Computed values

orthorhombic HfTaNi4Si4 (No. 65) | PET-OMAD-S (machine-learned potential) | unit-cell volume: 258.0 Å³ | number of formula units Z: 2
cubic Cd3PCl3 (No. 221) | r²SCAN+rVV10 | volume of the unit cell: 159.4 Å³ | number of formula units Z: 1
trigonal Nb2SSeTe2 (No. 156) | rev-vdW-DF2 | conventional cell volume (6 atoms): 140.4 Å³
triclinic Nb3Cr2In (No. 2) | r2SCAN | volume of the conventional unit cell: 1326 Å³ | number of formula units Z: 13 | volume per atom: 17.00 Å³
tetragonal Zn5TeSe4 (No. 82) | r²SCAN+rVV10 | volume of the conventional unit cell: 469.8 Å³ | number of formula units Z: 2
monoclinic LiNb3O8 (No. 14) | PBEsol | unit-cell volume (Z = 4): 546.5 Å³
TbOF (Cmme) | PET-OMat-S (machine-learned potential) | cell volume V: 144.9 Å³ | number of atoms in the cell: 12
orthorhombic PdNiSi2 (No. 31) | PET-OMat-S (machine-learned potential) | volume of the conventional unit cell (Z = 2): 109.1 Å³
TiSi2O6 (C2/c) | r2SCAN | unit-cell volume (36 atoms): 503.3 Å³
rock-salt HfC (No. 225) | PBE | unit cell volume (8 atoms): 101.1 Å³ | volume per atom: 12.64 Å³
CsCl-type ScCu | PBE+D3 | conventional cell volume (2 atoms): 32.88 Å³ | volume per atom: 16.44 Å³
NaTlSrF6 (P-31c) | r2SCAN | unit cell volume: 297.5 Å³ | number of atoms in the cell: 18
orthorhombic Ag2PdBr6 (No. 70) | r2SCAN | unit cell volume (Z = 8): 1958 Å³
cubic In4LaY (No. 216) | HSEsol | unit cell volume: 608.7 Å³ | number of atoms in the cell: 24
orthorhombic Pb3(B3O7)(NO3) (No. 62) | r2SCAN | unit cell volume: 926.2 Å³ | number of atoms in the cell: 68 | volume per atom: 13.62 Å³
tetragonal Fe2Rh8Zn2SnPb3 (No. 139) | PBEsol | cell volume: 488.3 Å³ | number of atoms in the cell: 32